First-principles data

crystal	space group	functional	result
Mg2Cd3S5	R-3m	SevenNet-l3i5 (machine-learned potential)	volume of the unit cell (hexagonal axes) 592.8 Å³; number of atoms in the cell 30
ScInAlN3 (scandium indium aluminum nitride)	Imm2, #44	MACE-MPA-0 (machine-learned potential)	unit cell volume (Z = 2) 132.4 Å³